We ran r2SCAN with HSE06 band edges on a lithium substitutional on calcium (Li(Ca)) in CaMgP2O7 (#2) (in the growth that favours it most) (remark: further charges may be stable) and found that its energy of formation for net charge 0 with the electron chemical potential at the VBM is 1.33 eV and its energy of formation for net charge -1 with the electron chemical potential at the VBM is 3.16 eV.
When hole carriers in Hg2GeSe4 (#82) is calculated with r2SCAN + spin-orbit coupling (remark: The undoped crystal's own electrons and holes change the coefficient by 10 μV/K or more up to 10¹⁹ per cm³ at 900 K, and the second set's often at heavier doping and lower temperature too. Those values hang on the gap, and on giving electrons and holes the same relaxation time. r2SCAN usually makes a gap too narrow. HSE06 gives these bands a gap of 1.14 eV), the thermopower at 300 K for a doping level of 1e+18 cm⁻³ is 473 μV/K, the thermopower at 300 K for a doping level of 1e+19 cm⁻³ is 288 μV/K, the thermopower at 300 K for a doping level of 1e+20 cm⁻³ is 140 μV/K and the thermopower at 300 K for a doping level of 1e+21 cm⁻³ is 64 μV/K.
When the (100) surface of Sr5Ge2P6 (Pbam) (ending in half a plane of Sr over P, from the bulk band edges) is calculated with r2SCAN+rVV10, the E_vac − E_CBM is 2.45 eV.
We ran r²SCAN on NaBa2IO6 (#225) (at 300 K) and found that its frequency at which the normalised accumulated lattice thermal conductivity reaches 50% is 68 cm^-1 and its frequency at which the normalised accumulated lattice thermal conductivity reaches 90% is 147 cm^-1.